DFT results

Calculations on a Ni substitutional on Fe (NiFe) in L12 Fe<sub>3</sub>Pt (1 in every 24 substituted) with HSE06 (remark: doubtful) yield a total magnetic moment per cell of 76.18 Bohr magnetons.

Calculations on substitutional Ir (IrNi) in hexagonal close-packed Ni (1 in every 36 substituted) with LDA (remark: doubtful) yield a total magnetic moment per cell of 22.35 Bohr magnetons.

With MS2, we obtain for a Ru substitutional on Zr (RuZr) in ZrGeO<sub>4</sub> (#15) (1 in every 4 substituted) a total magnetic moment per cell of 2 Bohr magnetons and a max. atomic spin moment m<sub>s</sub> of 1.487 Bohr magnetons.

Calculations on a neutral Mg vacancy (site 2 of 4) in Mg4CdZn3O8 (Pm) (32-atom cell) with r2SCAN yield a total magnetic moment per cell of 1.999 Bohr magnetons and a max. atomic spin moment m<sub>s</sub> of 0.428 Bohr magnetons.

Calculations on a Pb substitutional on Li (PbLi) in Li<sub>2</sub>H<sub>6</sub>PtO<sub>6</sub> (#147) (1 in every 6 substituted) with rev-vdW-DF2 (remark: doubtful: the moment doesn't fit the electron count, so bands are partly filled on this k-mesh) yield a total magnetic moment per cell of 0.552 Bohr magnetons and a max. atomic spin moment m<sub>s</sub> of 0.094 Bohr magnetons.

With PBEsol+SOC, we obtain for a Cu substitutional on Zn (CuZn) in beryllium zinc sulfide BeZnS<sub>2</sub> (#33) (1 in every 8 substituted) (remark: doubtful: the moment doesn't fit the electron count, so bands are partly filled on this k-mesh) a total magnetic moment per cell of 0.803 Bohr magnetons, a max. atomic spin moment m<sub>s</sub> of 0.267 Bohr magnetons and a largest magnitude of the atomic orbital moment μ<sub>L</sub> of 0.047 Bohr magnetons.

With optB88-vdW, we obtain for a vanadium substitutional on Zr in monoclinic ZrO<sub>2</sub> (1 in every 8 substituted) a total magnetic moment per cell of 1 Bohr magnetons.

With r2SCAN, we obtain for a neutral Mn-site vacancy (VMn) (next to 12 Mn) in Mn<sub>7</sub>Fe intermetallic (#225) (cell size N<sub>atoms</sub> = 32) (remark: doubtful) a total magnetic moment per cell of 114.5 Bohr magnetons.

With LDA, we obtain for a Zr substitutional on Nb (ZrNb) in yttrium niobium oxide YNbO<sub>4</sub> (#13) (1 in every 4 substituted) a total magnetic moment per cell of 0.945 Bohr magnetons and a max. atomic spin moment m<sub>s</sub> of 0.118 Bohr magnetons.

With r2SCAN, we obtain for Cd<sub>6</sub>Hg<sub>2</sub>PS<sub>7</sub> (#35) (intermediate defect pair) (remark: doubtful: the moment doesn't fit the electron count, so bands are partly filled on this k-mesh) a total magnetic moment per cell of 0.741 Bohr magnetons and a max. atomic spin moment m<sub>s</sub> of 0.163 Bohr magnetons.

With r2SCAN, we obtain for a neutral Rh-on-Li antisite defect (RhLi) in layered LiRhO<sub>2</sub> (cell size N<sub>atoms</sub> = 28) a total magnetic moment per cell of 2 Bohr magnetons and a max. atomic spin moment m<sub>s</sub> of 1.276 Bohr magnetons.

With HSE06, we obtain for an As substitutional on Se (AsSe) (next to 4 Zn) in Cd<sub>2</sub>Zn<sub>2</sub>SSe<sub>3</sub> (#156) (1 in every 12 substituted) (remark: doubtful: a missing or small moment may come from starting with too little spin, or none) a total magnetic moment per cell of 0.000 Bohr magnetons and a max. atomic spin moment m<sub>s</sub> of 0.000 Bohr magnetons.

Calculations on a neutral Si-site vacancy (VSi) in MgZnSiO<sub>4</sub> (#26) (cell size N<sub>atoms</sub> = 28) with r2SCAN+D3(BJ) yield a total magnetic moment per cell of 4 Bohr magnetons and a max. atomic spin moment m<sub>s</sub> of 0.690 Bohr magnetons.

With r2SCAN+rVV10, we obtain for Pt substituting for Pd in VPd3 (Pm-3m) (1 in 24) (remark: doubtful) a total magnetic moment per cell of 10.76 Bohr magnetons.

With r2SCAN+rVV10, we obtain for Se substituting for Te (next to 1 Ag, 1 In and 2 Mn) in AgMnInTe3 (P1) (1 in 18) a total magnetic moment per cell of 0.000 Bohr magnetons and a max. atomic spin moment m<sub>s</sub> of 4.463 Bohr magnetons.

With r2SCAN+rVV10, we obtain for a neutral Pd-site vacancy (VPd) (site 3 of 5) in CrPd<sub>14</sub>Ga intermetallic (#123) (cell size N<sub>atoms</sub> = 32) (remark: doubtful) a total magnetic moment per cell of 4.556 Bohr magnetons.

With SCAN0, we obtain for a neutral Cd-on-Po antisite defect (CdPo) in CdPo (#216) (cell size N<sub>atoms</sub> = 32) (remark: doubtful) a total magnetic moment per cell of 0.000 Bohr magnetons.

With HSE06, we obtain for a N substitutional on Ni (NNi) (site 1 of 2) in strontium nickel oxide SrNi<sub>4</sub>O<sub>8</sub> (#166) (6.25% N-doped) a total magnetic moment per cell of 7 Bohr magnetons.

Calculations on Co substituting for Zn in ilmenite-type ZnSnO3 (R-3) (1 in 8) with r2SCAN+rVV10 yield a total magnetic moment per cell of 3 Bohr magnetons and a max. atomic spin moment m<sub>s</sub> of 2.628 Bohr magnetons.

Calculations on a neutral O-site vacancy (VO) (next to 1 W) in hexagonal WO<sub>3</sub> (#193) (cell size N<sub>atoms</sub> = 24) with r2SCAN (remark: doubtful) yield a total magnetic moment per cell of 0.443 Bohr magnetons and a max. atomic spin moment m<sub>s</sub> of 0.058 Bohr magnetons.

Calculations on a Ga substitutional on Te (GaTe) in Cs<sub>2</sub>TeO<sub>3</sub> (#143) (1 in every 6 substituted) with PBEsol yield a total magnetic moment per cell of 1 Bohr magnetons and a max. atomic spin moment m<sub>s</sub> of 0.254 Bohr magnetons.

Calculations on a neutral Ga vacancy (site 2 of 2) in In2GaN3 (R3) (24-atom cell) with PBEsol+SOC (remark: doubtful: the moment doesn't fit the electron count, so bands are partly filled on this k-mesh) yield a total magnetic moment per cell of 2.487 Bohr magnetons, a max. atomic spin moment m<sub>s</sub> of 0.503 Bohr magnetons and a largest magnitude of the atomic orbital moment μ<sub>L</sub> of 0.002 Bohr magnetons.

Calculations on a neutral Rh-site vacancy (VRh) in iridium rhodium cobalt oxide IrRh<sub>2</sub>CoO<sub>8</sub> (#65) (cell size N<sub>atoms</sub> = 24) with HSE06 (remark: doubtful) yield a total magnetic moment per cell of 5 Bohr magnetons.

Calculations on an Au substitutional on Pb (AuPb) in strontium lead hafnium oxide SrPbHf<sub>2</sub>O<sub>6</sub> (#38) (1 in every 4 substituted) with LDA yield a total magnetic moment per cell of 1.001 Bohr magnetons and a max. atomic spin moment m<sub>s</sub> of 0.465 Bohr magnetons.

With r2SCAN, we obtain for a neutral Co-site vacancy (VCo) in lanthanum cobalt nitride LaCoN<sub>3</sub> (#2) (cell size N<sub>atoms</sub> = 30) a total magnetic moment per cell of 1 Bohr magnetons and a max. atomic spin moment m<sub>s</sub> of 1.212 Bohr magnetons.

Calculations on a Be substitutional on Pb (BePb) in alpha-PbO<sub>2</sub> (1 in every 8 substituted) with PBEsol yield a total magnetic moment per cell of 2.028 Bohr magnetons and a max. atomic spin moment m<sub>s</sub> of 0.652 Bohr magnetons.

Calculations on a neutral In-on-Cr antisite defect (InCr) in chromium indium selenide CrIn<sub>2</sub>Se<sub>4</sub> (#74) (cell size N<sub>atoms</sub> = 28) with HSE12s yield a total magnetic moment per cell of 11.99 Bohr magnetons and a max. atomic spin moment m<sub>s</sub> of 3.692 Bohr magnetons.

With r2SCAN, we obtain for a P substitutional on O (PO) (3-fold site) in YSeO<sub>3</sub>F (#14) (1 in every 12 substituted) a total magnetic moment per cell of 1 Bohr magnetons.

With mBEEF, we obtain for a Ti substitutional on Al (TiAl) (site 1 of 2) in indium yttrium aluminum nitride InYAl<sub>2</sub>N<sub>4</sub> (#156) (at a (0001) biaxial strain of +3% (ordered structure's axes), site fraction 1/8) (remark: doubtful: the moment doesn't fit the electron count, so bands are partly filled on this k-mesh) a total magnetic moment per cell of 0.655 Bohr magnetons and a max. atomic spin moment m<sub>s</sub> of 0.332 Bohr magnetons.

Calculations on a neutral Pd vacancy in a sheet of PdCl2 (36-atom cell) with r2SCAN yield a total magnetic moment per cell of 2 Bohr magnetons and a max. atomic spin moment m<sub>s</sub> of 0.474 Bohr magnetons.

Calculations on Rb substituting for Ba (4-fold site) in LiBa2ReN4 (P21/m) (1 in 8) with r2SCAN yield a total magnetic moment per cell of 1 Bohr magnetons and a max. atomic spin moment m<sub>s</sub> of 0.159 Bohr magnetons.

Calculations on Ga substituting for Cd (site 2 of 2) in CdHgZnTe3 (P3m1) (1 in 8) with r2SCAN+D3(BJ) (remark: doubtful: the moment doesn't fit the electron count, so bands are partly filled on this k-mesh) yield a total magnetic moment per cell of 0.556 Bohr magnetons and a max. atomic spin moment m<sub>s</sub> of 0.120 Bohr magnetons.